GGA-PBE predicts that Cd3S2Se (P3m1, no. 156) has a cell volume V of 162.4 Å³ and a number of formula units Z of 1.
PET-MAD-S 1.6 (machine-learned potential) predicts that AgMoTaW (Pmmm, no. 47) has a unit cell volume of 65.70 Å³, a number of formula units Z of 1 and a volume per atom of 16.43 Å³.